Simulation summary

Crystal  Symmetry  Method  Lightness (L*)  a*  Yellowness (b*)  C* (CIELAB color)
Y6BiSb2Se3  C2/m, monoclinic  r2SCAN+rVV10  60  2  -7  8
HfTaNb3  Cmcm  r2SCAN meta-GGA  74  10  -1  10
Sr2MgPt3Sb4  P-4m2  r2SCAN meta-GGA  67  0.00  -1  1
ScNiRhGe3  I4/mmm, tetragonal  r2SCAN meta-GGA  78  0.00  2  2
Hf2GaC  R3m, rhombohedral  r2SCAN meta-GGA  72  4  3  5
PaPdCu4  F-43m, cubic  r2SCAN meta-GGA  75  -1  -5  5
Zr6Sb2N  C2/m, monoclinic  r2SCAN meta-GGA  78  0.00  4  4
La2YScSb4  P2/m, monoclinic  r2SCAN+rVV10  69  1  -1  2
BaCaAl  I4mm, tetragonal  r2SCAN meta-GGA  79  4  7  8
Y2RuGa3  P63/mmc  r2SCAN meta-GGA  75  1  1  2
FePdAgAu  P4mm  r2SCAN meta-GGA  82  -1  3  3
UCo6Ge6  P6/mmm, hexagonal  r2SCAN meta-GGA  74  -1  0.00  1
Au5ZnGa  Cmcm, orthorhombic  r2SCAN meta-GGA  85  1  4  4
CaCu6Zn6  Immm, orthorhombic  r2SCAN meta-GGA  91  0.00  6  6
MgCuAl4  Cmcm, orthorhombic  r2SCAN meta-GGA  88  -1  -4  4
Mn3ZnGa2  P4/mmm  r2SCAN meta-GGA  76  0.00  1  1